Calculations on LiNi<sub>2</sub>MnO<sub>4</sub> [Cmmm] with a learned potential, quasi-harmonic to first order, on a structure that the potential relaxed and DFT didn't yield a thermal expansion along c at 300 K by a learned potential of 9.7 10⁻⁶/K.

Calculations on Mg2Pd5ZnB2 [P4/mbm] with a learned potential, quasi-harmonic to first order, on a structure that the potential relaxed and DFT didn't yield a thermal expansion along c at 300 K by a learned potential of 5.1 10⁻⁶/K.

Calculations on LiLa<sub>3</sub>Sb<sub>2</sub>Te<sub>2</sub> [P4/mmm] with a learned potential, quasi-harmonic to first order, on a structure that the potential relaxed and DFT didn't yield a thermal expansion along c at 300 K by a learned potential of 12.5 10⁻⁶/K.